First-principles data

* wurtzite ZnO, interstitial titanium (Ti_i) diffusion, +4 charge state: r2SCAN (remark: In r2SCAN a form with the displaced host atom further from the guest, or the host further rearranged, lies up to 0.5 eV below the lowest compact form; this method missed its lab check) diffusion barrier in the (0 0 1) plane 1.32 eV
* 4H-SiC, interstitial germanium (Ge_i) diffusion, +2 charge state: RPA+ on HSE06's orbitals (remark: this method missed its lab check) diffusion barrier in the (0 0 1) plane 2.06 eV
* ordered zinc-blende In0.5Ga0.5As, interstitial hafnium (Hf_i) diffusion, +2 charge state: RPA+ on HSE06's orbitals (remark: The program warned of gap_may_close) diffusion barrier in the (0 0 1) plane 1.10 eV
* TiMnRhSi in F-43m, Mn migration by the interstitial mechanism, path: the easiest: r²SCAN on a learned potential's paths E_mig 0.63 eV
* WS2 in P63/mmc, As migration by the interstitial mechanism, bulk 2H, charge +1, unpaired electrons: 2: HSE06 (remark: r2SCAN's barrier changed by -0.22 eV from the smaller supercell to the larger, so it may not be converged in the cell's size) migration energy in the (0 0 1) plane 0.15 eV
* zinc-blende AlAs, diffusion of the Zn_Al-V_Al complex, -4 charge state: HSE06 (remark: The guest and the vacancy have formal charges of one sign, so they may repel, and be kept together only by the definition; this method missed its lab check) migration energy for three-dimensional diffusion 1.76 eV
* GaP, Ge migration by the vacancy mechanism, zinc-blende, on Ga's site, paired with a vacancy of Ga, charge -2: RPA+ on HSE06's orbitals (remark: this method missed its lab check) migration energy for three-dimensional diffusion 2.41 eV
* ordered Hf0.75Ti0.25O2 in P-1, no. 2, oxygen vacancy migration, ion charge: -2, path: the easiest: HSE06 on a learned potential's paths E_mig 0.88 eV
* zircon-type HfSiO4 in I41/amd, no. 141, interstitial lanthanum (La_i) diffusion, +3 charge state: r2SCAN energy barrier for migration along [0 0 1] 1.91 eV, upper limit on E_mig for 3D diffusion 2.38 eV
* ZnS in F-43m, H migration by the interstitial mechanism, zinc-blende, charge -1: r2SCAN migration barrier in all three dimensions 1.11 eV
* Ga2O3 in C2/m, Si migration by the vacancy mechanism, β-phase, on Ga's site, paired with a vacancy of Ga, charge -2: r2SCAN (remark: r2SCAN's barrier changed by +0.40 eV from the smaller supercell to the larger, so it may not be converged in the cell's size) migration energy in the (1 0 0) plane 3.12 eV, energy of the highest-lying transition state in which the impurity atom moves 3.12 eV, upper limit on E_mig for 3D diffusion 3.33 eV
* 3R-MoS2, interstitial sulfur (S_i) diffusion, path: the easiest: r²SCAN+rVV10 on a learned potential's paths E_mig 0.13 eV
* rutile TiO2, interstitial magnesium (Mg_i) diffusion, +2 charge state: CCSD(T) embedded in RPA+ (remark: this method missed its lab check) migration energy barrier in the [0 0 1] direction 0.34 eV
* wurtzite BeO, interstitial boron (B_i) diffusion, +3 charge state: HSE06 (remark: r2SCAN's barrier changed by +0.32 eV from the smaller supercell to the larger, so it may not be converged in the cell's size; this method missed its lab check) migration energy for three-dimensional diffusion 1.77 eV
* zirconium germanide ZrGe2 in Cmcm, no. 63, interstitial germanium (Ge_i) diffusion, path: the easiest: r²SCAN on a learned potential's paths E_mig 0.58 eV
* tetragonal WSi2, interstitial silicon (Si_i) diffusion, path: the easiest: r²SCAN on a learned potential's paths E_mig 0.41 eV
* wurtzite AlN, interstitial silver (Ag_i) diffusion, +1 charge state: CCSD(T) embedded in RPA+ (remark: this method missed its lab check) diffusion barrier in the (0 0 1) plane 0.99 eV
* diamond-cubic Si in Fd-3m, no. 227, interstitial tungsten (W_i) diffusion, +1 charge state, unpaired electrons: 1: r2SCAN (remark: If the spin changes on the way, to 3 unpaired electrons, the barrier in r2SCAN could be as low as 2.05 eV; If the spin changes on the way, to 3 unpaired electrons, the barrier in HSE06 could be as low as 1.92 eV) migration barrier in all three dimensions 2.16 eV
* zinc-blende ZnSe, interstitial hydrogen (H_i) diffusion, +1 charge state: r2SCAN (remark: this method missed its lab check) migration energy for three-dimensional diffusion 0.54 eV
* zinc-blende InP, interstitial chlorine (Cl_i) diffusion, -1 charge state: RPA+ on r²SCAN's orbitals (remark: not checked against measurements) migration energy for three-dimensional diffusion 0.91 eV
* CaF2 in Fm-3m, Cr migration by the interstitial mechanism, fluorite-type, charge +3, unpaired electrons: 3: HSE06 migration barrier in all three dimensions 2.06 eV
* zinc-blende BN in F-43m, no. 216, interstitial aluminum (Al_i) diffusion, +1 charge state: HSE06 (remark: At the highest saddle the closed shell isn't the lowest electronic state) migration barrier in all three dimensions 4.18 eV
* HfZrO4, Ar migration by the interstitial mechanism, ordered ferroelectric, charge 0: HSE06 (remark: r2SCAN's barrier changed by -0.35 eV from the smaller supercell to the larger, so it may not be converged in the cell's size; r2SCAN's value in the smaller cell, where this and the later corrections are taken, differs from the larger cell's by 0.34 eV; this method missed its lab check) migration energy barrier in the [0 0 1] direction 1.52 eV
* rhombohedral LiTaO3, interstitial silver (Ag_i) diffusion, +1 charge state: HSE06 (remark: this method missed its lab check) migration energy for three-dimensional diffusion 2.03 eV